Computed values

When Ba8Sb5Te [I-4] is calculated with r2SCAN+rVV10, the energy above the ground-state hull is 15 meV atom⁻¹, the cohesive energy of the solid is 3.88 eV atom⁻¹, the N(EF) is 0.71 per eV per atom, the bare Sommerfeld coefficient is 23.4 mJ/(mol K²), the ρ is 5.35 g/cm3 and the heat of formation with spin-orbit effects included is -1.437 eV atom⁻¹.
When tetragonal FeRhIr2 [I-4m2] is calculated with DFT-r2SCAN, the energy above the ground-state hull is 13 meV atom⁻¹, the cohesive energy of the solid is 6.20 eV atom⁻¹, the N(EF) is 0.56 per eV per atom, the bare Sommerfeld coefficient is 5.32 mJ/(mol K²), the ρ is 16.53 g/cm3 and the heat of formation with spin-orbit effects included is -0.120 eV atom⁻¹.
When orthorhombic ScIrPtGa [Pmmm] is calculated with DFT-r2SCAN, the energy above the ground-state hull is 61 meV atom⁻¹, the cohesive energy of the solid is 5.85 eV atom⁻¹, the N(EF) is 0.40 per eV per atom, the bare Sommerfeld coefficient is 3.76 mJ/(mol K²), the ρ is 13.45 g/cm3 and the heat of formation with spin-orbit effects included is -0.907 eV atom⁻¹.
When orthorhombic Pd4SnSb [Pnma] is calculated with DFT-r2SCAN, the energy above the ground-state hull is 13 meV atom⁻¹, the cohesive energy of the solid is 4.18 eV atom⁻¹, the N(EF) is 0.25 per eV per atom, the bare Sommerfeld coefficient is 3.54 mJ/(mol K²), the ρ is 10.74 g/cm3 and the heat of formation with spin-orbit effects included is -0.467 eV atom⁻¹.
When tetragonal ordered Hf0.5Ti0.5C [P4/mmm] is calculated with DFT-r2SCAN, the energy above the ground-state hull is 66 meV atom⁻¹, the cohesive energy of the solid is 7.54 eV atom⁻¹, the N(EF) is 0.12 per eV per atom, the bare Sommerfeld coefficient is 0.58 mJ/(mol K²), the ρ is 9.11 g/cm3 and the heat of formation with spin-orbit effects included is -0.969 eV atom⁻¹.
When rhombohedral Y8P3OSe4 [R-3m] is calculated with DFT-r2SCAN, the energy above the ground-state hull is 101 meV atom⁻¹, the cohesive energy of the solid is 5.60 eV atom⁻¹, the N(EF) is 0.31 per eV per atom, the bare Sommerfeld coefficient is 11.5 mJ/(mol K²) and the ρ is 5.28 g/cm3.
When tetragonal SrCoIrB2 [I-4m2] is calculated with DFT-r2SCAN, the energy above the ground-state hull is 39 meV atom⁻¹, the cohesive energy of the solid is 5.67 eV atom⁻¹, the N(EF) is 0.17 per eV per atom, the bare Sommerfeld coefficient is 2.05 mJ/(mol K²), the ρ is 7.94 g/cm3 and the heat of formation with spin-orbit effects included is -0.464 eV atom⁻¹.
We ran DFT-r2SCAN on tetragonal GdNi4As2 [P42/mnm] and found that its energy above the ground-state hull is 15 meV atom⁻¹, its cohesive energy of the solid is 4.68 eV atom⁻¹, its N(EF) is 0.73 per eV per atom, its bare Sommerfeld coefficient is 12.04 mJ/(mol K²) and its ρ is 9.17 g/cm3.
When hexagonal Mg4NiIrIn2 [P-6m2] is calculated with DFT-r2SCAN, the energy above the ground-state hull is 18 meV atom⁻¹, the cohesive energy of the solid is 3.19 eV atom⁻¹, the N(EF) is 0.53 per eV per atom, the bare Sommerfeld coefficient is 10.08 mJ/(mol K²), the ρ is 6.35 g/cm3 and the heat of formation with spin-orbit effects included is -0.263 eV atom⁻¹.
We ran DFT-r2SCAN on LaIr6Sn4 [P-6m2] and found that its energy above the ground-state hull is 124 meV atom⁻¹, its cohesive energy of the solid is 5.71 eV atom⁻¹, its N(EF) is 0.38 per eV per atom, its bare Sommerfeld coefficient is 9.9 mJ/(mol K²), its ρ is 14.3 g/cm3 and its heat of formation with spin-orbit effects included is -0.249 eV atom⁻¹.
When La3Pd8Zn [R3m] is calculated with DFT-r2SCAN, the energy above the ground-state hull is 87 meV atom⁻¹, the cohesive energy of the solid is 4.59 eV atom⁻¹, the N(EF) is 0.38 per eV per atom, the bare Sommerfeld coefficient is 10.7 mJ/(mol K²) and the ρ is 9.53 g/cm3.
We ran DFT-r2SCAN on tetragonal SrIrAgGe [P4/nmm] and found that its energy above the ground-state hull is 87 meV atom⁻¹, its cohesive energy of the solid is 4.39 eV atom⁻¹, its N(EF) is 0.43 per eV per atom, its bare Sommerfeld coefficient is 4.00 mJ/(mol K²), its ρ is 8.34 g/cm3 and its heat of formation with spin-orbit effects included is -0.460 eV atom⁻¹.
When tetragonal Ba2MgAg2 [P4/mbm] is calculated with DFT-r2SCAN, the energy above the ground-state hull is 40 meV atom⁻¹, the cohesive energy of the solid is 2.50 eV atom⁻¹, the N(EF) is 0.71 per eV per atom, the bare Sommerfeld coefficient is 8.30 mJ/(mol K²) and the ρ is 5.07 g/cm3.
We ran DFT-r2SCAN on orthorhombic ScMg2Au2 [Pmmn] and found that its energy above the ground-state hull is 84 meV atom⁻¹, its cohesive energy of the solid is 3.44 eV atom⁻¹, its N(EF) is 0.76 per eV per atom, its bare Sommerfeld coefficient is 8.90 mJ/(mol K²), its ρ is 7.77 g/cm3 and its heat of formation with spin-orbit effects included is -0.612 eV atom⁻¹.
We ran r2SCAN+U on cubic SrMn3Cr4O12 [Im-3] and found that its energy above the ground-state hull is 3 meV atom⁻¹, its N(EF) is 0.41 per eV per atom, its bare Sommerfeld coefficient is 19.4 mJ/(mol K²) and its ρ is 5.40 g/cm3.
When tetragonal Dy2Mn3Si5 [P4/mnc] is calculated with DFT-r2SCAN, the energy above the ground-state hull is 0.0 meV atom⁻¹, the N(EF) is 0.40 per eV per atom, the bare Sommerfeld coefficient is 9.3 mJ/(mol K²), the ρ is 6.78 g/cm3 and the total magnetic moment μ_tot excluding 4f electrons is 1.75 μB per formula unit.
When Rh5Sb [Cmmm] is calculated with DFT-r2SCAN, the energy above the ground-state hull is 56 meV atom⁻¹, the cohesive energy of the solid is 5.09 eV atom⁻¹, the N(EF) is 1.07 per eV per atom, the bare Sommerfeld coefficient is 15.06 mJ/(mol K²), the ρ is 12.03 g/cm3 and the heat of formation with spin-orbit effects included is -0.127 eV atom⁻¹.
We ran DFT-r2SCAN on hexagonal LaCo6Si4 [P-6m2] and found that its energy above the ground-state hull is 44 meV atom⁻¹, its cohesive energy of the solid is 5.07 eV atom⁻¹, its N(EF) is 0.39 per eV per atom, its bare Sommerfeld coefficient is 10.1 mJ/(mol K²) and its ρ is 7.23 g/cm3.
We ran DFT-r2SCAN on orthorhombic Mg9Ag11Al4 [Cmmm] and found that its energy above the ground-state hull is 52 meV atom⁻¹, its cohesive energy of the solid is 2.68 eV atom⁻¹, its N(EF) is 0.26 per eV per atom, its bare Sommerfeld coefficient is 14.6 mJ/(mol K²) and its ρ is 5.87 g/cm3.
When tetragonal Rb2PuTa2O7 [I4/mmm] is calculated with r2SCAN+U, the energy above the ground-state hull is 19 meV atom⁻¹, the N(EF) is 0.34 per eV per atom, the bare Sommerfeld coefficient is 9.7 mJ/(mol K²), the ρ is 8.17 g/cm3 and the Fermi-level density of states g(EF) in the presence of SOC is 0.35 per eV per atom.
When monoclinic SrLa2Rh2 [C2/m] is calculated with DFT-r2SCAN, the energy above the ground-state hull is 61 meV atom⁻¹, the cohesive energy of the solid is 4.70 eV atom⁻¹, the N(EF) is 0.63 per eV per atom, the bare Sommerfeld coefficient is 7.45 mJ/(mol K²) and the ρ is 6.10 g/cm3.
When ScHf2Ti3 [P-62m] is calculated with DFT-r2SCAN, the energy above the ground-state hull is 84 meV atom⁻¹, the cohesive energy of the solid is 5.06 eV atom⁻¹, the N(EF) is 0.69 per eV per atom, the bare Sommerfeld coefficient is 9.72 mJ/(mol K²), the ρ is 7.52 g/cm3 and the heat of formation with spin-orbit effects included is 0.065 eV atom⁻¹.
We ran DFT-r2SCAN on trigonal ordered Ba0.5Sr0.5ZnSi [P-3m1] and found that its energy above the ground-state hull is 0.0 meV atom⁻¹, its cohesive energy of the solid is 3.18 eV atom⁻¹, its N(EF) is 0.21 per eV per atom, its bare Sommerfeld coefficient is 1.50 mJ/(mol K²) and its ρ is 4.50 g/cm3.
When orthorhombic HfZrAuN [Cmcm] is calculated with DFT-r2SCAN, the energy above the ground-state hull is 8 meV atom⁻¹, the cohesive energy of the solid is 6.36 eV atom⁻¹, the N(EF) is 0.24 per eV per atom, the bare Sommerfeld coefficient is 2.32 mJ/(mol K²), the ρ is 12.66 g/cm3 and the heat of formation with spin-orbit effects included is -1.308 eV atom⁻¹.